{"compound": "CsBaRu4As4", "space_group": "P4/mmm, tetragonal", "method": "r2SCAN meta-GGA", "unit-cell volume [Å³]": 230.4, "number of atoms in the cell": 10}
{"compound": "TaZn2", "space_group": "I4/mmm, tetragonal", "method": "DFT (PBEsol)", "volume of the conventional unit cell [Å³]": 88.92, "number of formula units Z": 2}
{"compound": "Ca2MgO3", "space_group": "Imm2, orthorhombic", "method": "r2SCAN meta-GGA", "cell volume [Å³]": 1972, "number of atoms in the cell": 156}
{"compound": "AlGa3Sb4", "space_group": "P-43m", "method": "DFT (PBE)", "cell volume V (8 atoms) [Å³]": 240.7, "volume per atom [Å³]": 30.08}
{"compound": "TaNbP2", "space_group": "Pc", "method": "PET-OMat-S (machine-learned potential)", "unit cell volume (8 atoms) [Å³]": 128.3}
{"compound": "CaAlSiO4F", "space_group": "C2/c, monoclinic", "method": "r2SCAN meta-GGA", "unit cell volume (Z = 4) [Å³]": 344.4}
{"compound": "ZrHf2TaN4", "space_group": "P2/m, monoclinic", "method": "SevenNet-0 (machine-learned potential)", "unit cell volume (Z = 1) [Å³]": 92.90}
{"compound": "LuN", "space_group": "F-43m, cubic", "method": "AM05", "unit cell volume [Å³]": 130.2, "number of atoms in the cell": 8, "volume per atom [Å³]": 16.27}
{"compound": "wurtzite GaN", "method": "MS2", "unit cell volume [Å³]": 45.80, "number of atoms in the cell": 4, "volume per atom [Å³]": 11.45}
{"compound": "CaBe2Ge2-type NdNi2As2", "method": "DFT (PBE)", "unit cell volume (10 atoms) [Å³]": 168.6}
{"compound": "fcc Ag", "method": "DFT-LDA", "cell volume (4 atoms) [Å³]": 65.24}
{"compound": "Ag2PdCl6", "space_group": "P-31m, trigonal", "method": "r2SCAN meta-GGA", "unit cell volume [Å³]": 197.6, "number of atoms in the cell": 9}
{"compound": "CoRuCu2Al8", "space_group": "I4/mmm, tetragonal", "method": "DFT (PBEsol)", "volume of the conventional unit cell [Å³]": 378.3, "number of formula units Z": 2}
{"compound": "Sc3Ru2Au", "space_group": "P-3m1", "method": "r2SCAN meta-GGA", "conventional cell volume [Å³]": 102.7, "number of formula units Z": 1}
{"compound": "ordered Si0.5Sn0.5", "space_group": "P63mc, hexagonal", "method": "DFT (PBEsol)", "unit cell volume [Å³]": 430.9, "number of atoms in the cell": 16}
{"compound": "B20 NiSi", "method": "MACE-MPA-0 (machine-learned potential)", "conventional cell volume (Z = 4) [Å³]": 89.61, "volume per atom [Å³]": 11.20}
{"compound": "Ag2AlSn3Ge3", "space_group": "P-3m1, trigonal", "method": "r2SCAN meta-GGA", "volume of the unit cell [Å³]": 1793, "number of atoms in the cell": 72}
{"compound": "B2NAs", "space_group": "Amm2, orthorhombic", "method": "PBE+D3(BJ)", "cell volume V [Å³]": 100.9, "number of formula units Z": 2}
{"compound": "ZrGa3", "space_group": "I4/mmm", "method": "SevenNet-0 (machine-learned potential)", "conventional cell volume (8 atoms) [Å³]": 140.9}
{"compound": "Y3FeSb", "space_group": "Pm-3m, cubic", "method": "HSEsol", "volume of the unit cell (5 atoms) [Å³]": 126.1}
{"compound": "CaAlSnN3", "space_group": "Pmn21, orthorhombic", "method": "HSE06 hybrid DFT", "volume of the conventional unit cell (Z = 4) [Å³]": 337.2}
{"compound": "Fe2Co3Mn", "space_group": "P4mm, tetragonal", "method": "r2SCAN+rVV10", "volume of the unit cell [Å³]": 69.88, "number of atoms in the cell": 6}
{"compound": "Mo2S3Se", "space_group": "P3m1, trigonal", "method": "MACE-MPA-0+D3(BJ) (machine-learned potential)", "cell volume [Å³]": 109.9, "number of formula units Z": 1}
{"compound": "TiPdSb", "space_group": "F-43m, cubic", "method": "DFT (PBE)", "unit-cell volume (12 atoms) [Å³]": 243.8, "volume per atom [Å³]": 20.32}